First-principles data

* cubic Ga12NiLa4 (#229): DFT (r2SCAN) E above hull 137 meV atom⁻¹, cohesive energy per atom 3.76 eV/atom, electronic density of states at the Fermi level N(EF) 0.21 per eV per atom, Sommerfeld constant without mass enhancement 8.5 mJ/(mol K²), mass density 6.93 g/cm^3
* Ba2CaPd4Sb3 (P-4m2): r2SCAN+rVV10 E above hull 21 meV atom⁻¹, cohesive energy per atom 4.21 eV/atom, electronic density of states at the Fermi level N(EF) 0.48 per eV per atom, Sommerfeld constant without mass enhancement 11.2 mJ/(mol K²), mass density 7.47 g/cm^3, heat of formation with spin-orbit effects included -0.918 eV/atom
* Ca3Rh2Cu (P4/mmm): DFT (r2SCAN) E above hull 143 meV atom⁻¹, cohesive energy per atom 3.71 eV/atom, electronic density of states at the Fermi level N(EF) 0.40 per eV per atom, Sommerfeld constant without mass enhancement 5.64 mJ/(mol K²), mass density 5.29 g/cm^3
* orthorhombic Ir6Ni5W (#71): DFT (r2SCAN) E above hull 79 meV atom⁻¹, cohesive energy per atom 6.22 eV/atom, electronic density of states at the Fermi level N(EF) 0.86 per eV per atom, Sommerfeld constant without mass enhancement 24.5 mJ/(mol K²), mass density 17.5 g/cm^3, heat of formation with spin-orbit effects included -0.063 eV/atom
* monoclinic Al11CoLa (#12): DFT (r2SCAN) E above hull 48 meV atom⁻¹, cohesive energy per atom 3.93 eV/atom, electronic density of states at the Fermi level N(EF) 0.41 per eV per atom, Sommerfeld constant without mass enhancement 12.5 mJ/(mol K²), mass density 3.76 g/cm^3
* orthorhombic Cu2Ni3La (#65): DFT (r2SCAN) E above hull 0.0 meV atom⁻¹, cohesive energy per atom 4.50 eV/atom, electronic density of states at the Fermi level N(EF) 0.50 per eV per atom, Sommerfeld constant without mass enhancement 7.14 mJ/(mol K²), mass density 8.48 g/cm^3 [experimental value: Cu2Ni3La (Haucke compound, P6/mmm): Sommerfeld coefficient = 16.14 mJ/(mol K²) (polycrystal, low-temperature calorimetry)]
* orthorhombic Co3Tb2Si5 (#72): DFT (r2SCAN) E above hull 0.0 meV atom⁻¹, electronic density of states at the Fermi level N(EF) 0.46 per eV per atom, Sommerfeld constant without mass enhancement 10.8 mJ/(mol K²), mass density 7.17 g/cm^3, total magnetization excluding 4f moments 0.62 μB per formula unit
* BaIrP (P213): DFT (r2SCAN) E above hull 19 meV atom⁻¹, cohesive energy per atom 5.27 eV/atom, electronic density of states at the Fermi level N(EF) 0.28 per eV per atom, Sommerfeld constant without mass enhancement 2.01 mJ/(mol K²), mass density 8.72 g/cm^3, heat of formation with spin-orbit effects included -1.073 eV/atom